| Formula | Space group | System | Theory | Result |
|---|---|---|---|---|
| Mg5HgGa3Al | P4mm | - | r²SCAN | solar absorption efficiency of a flat surface 16 %; localized surface plasmon resonance quality factor −ε1/ε2 at 800 nm 2.18; reflectance at 800 nm 87 %; light transmittance τv of a layer of thickness 10 nm under daylight illumination 16 % |
| Zr2SeS2 | C2/m | - | r²SCAN | solar absorption efficiency of a flat surface 56 %; light transmittance τv of a layer of thickness 200 nm under daylight illumination 0.0 % |
| Nb2VSiC | Cmcm | - | r²SCAN | solar absorption efficiency of a flat surface 43 %; localized surface plasmon resonance quality factor −ε1/ε2 at 450 nm 0.00; reflectance at 450 nm 45 %; polarization-dependent reflectance difference (450 nm) 4 points |
| SrCaCu4As4 | P4mm | - | r²SCAN | solar absorption efficiency of a flat surface 48 %; localized surface plasmon resonance quality factor −ε1/ε2 at 800 nm 0.79; reflectance at 800 nm 57 %; light transmittance τv of a layer of thickness 10 nm under daylight illumination 48 %; polarization-dependent reflectance difference (800 nm) 50 points |
| ZrTiNi2H6 | Amm2 | - | r2SCAN+rVV10 | solar absorption efficiency of a flat surface 51 %; localized surface plasmon resonance quality factor −ε1/ε2 at 1064 nm 0.00; reflectance at 1064 nm 51 %; light transmittance τv of a layer of thickness 10 nm under daylight illumination 31 %; polarization-dependent reflectance difference (1064 nm) 6 points |
| Li2ZnAl2 | R-3m | - | r²SCAN | solar absorption efficiency of a flat surface 29 %; localized surface plasmon resonance quality factor −ε1/ε2 at 250 nm 2.57; reflectance at 250 nm 79 %; light transmittance τv of a layer of thickness 10 nm under daylight illumination 14 %; polarization-dependent reflectance difference (250 nm) 6 points |
| PdNb2Te6 | C2/m | - | r2SCAN+rVV10 | solar absorption efficiency of a flat surface 56 %; localized surface plasmon resonance quality factor −ε1/ε2 at 633 nm 0.00; reflectance at 633 nm 44 %; light transmittance τv of a layer of thickness 10 nm under daylight illumination 31 %; polarization-dependent reflectance difference (633 nm) 6 points; mean interband contribution to Im ε between 800 and 2500 nm 13.5 |
| LiCu2P2 | I4/mmm | wavelength: 633, thickness: 10 | PBE | solar absorption efficiency of a flat surface 55 %; light transmittance τv of a layer of thickness 10 nm under daylight illumination 30 %; width of the energy window where the principal components of Re ε differ in sign 0.00 eV; polarization-dependent reflectance difference (633 nm) 20 points |
| SrAl4 | I4/mmm | - | r²SCAN | solar absorption efficiency of a flat surface 40 %; localized surface plasmon resonance quality factor −ε1/ε2 at 350 nm 1.10; reflectance at 350 nm 72 %; light transmittance τv of a layer of thickness 10 nm under daylight illumination 13 %; polarization-dependent reflectance difference (350 nm) 6 points |
| SrCa2Rh | Cmcm | - | r²SCAN | solar absorption efficiency of a flat surface 43 %; localized surface plasmon resonance quality factor −ε1/ε2 at 633 nm 0.36; reflectance at 633 nm 56 %; light transmittance τv of a layer of thickness 10 nm under daylight illumination 38 %; polarization-dependent reflectance difference (633 nm) 6 points; mean interband contribution to Im ε between 800 and 2500 nm 26.2 |
| ScNiSi3 | Cmmm | - | r2SCAN+rVV10 | solar absorption efficiency of a flat surface 46 %; localized surface plasmon resonance quality factor −ε1/ε2 at 633 nm 0.00; reflectance at 633 nm 52 % |
| HfZrBr4Cl2 | C2/m | wavelength: 633, thickness: 10 | r2SCAN+rVV10 | solar absorption efficiency of a flat surface 70 %; T_vis (10 nm film) 97 %; width of the energy window where the principal components of Re ε differ in sign 1.67 eV |
| Ca3GaN | Pm-3m | - | r²SCAN | solar absorption efficiency of a flat surface 61 %; localized surface plasmon resonance quality factor −ε1/ε2 at 633 nm 0.00; reflectance at 633 nm 26 %; light transmittance τv of a layer of thickness 10 nm under daylight illumination 64 %; polarization-dependent reflectance difference (633 nm) 0 points; ratio of the second-largest to the largest principal plasma energy 1 |
| Ca8Pd7 | Pm-3m | - | r²SCAN | solar absorption efficiency of a flat surface 32 %; localized surface plasmon resonance quality factor −ε1/ε2 at 800 nm 1.19; reflectance at 800 nm 77 %; light transmittance τv of a layer of thickness 10 nm under daylight illumination 50 %; polarization-dependent reflectance difference (800 nm) 0 points; ratio of the second-largest to the largest principal plasma energy 1 |
| Pt3Be4 | I4/mmm | wavelength: 633, thickness: 10 | r2SCAN+rVV10 | solar absorption efficiency of a flat surface 38 %; T_vis (10 nm film) 32 %; width of the energy window where the principal components of Re ε differ in sign 0.00 eV |
| Cs2AuSn2 | C2/c | - | r²SCAN | solar absorption efficiency of a flat surface 66 %; localized surface plasmon resonance quality factor −ε1/ε2 at 555 nm 0.00; reflectance at 555 nm 32 %; light transmittance τv of a layer of thickness 10 nm under daylight illumination 41 %; polarization-dependent reflectance difference (555 nm) 24 points |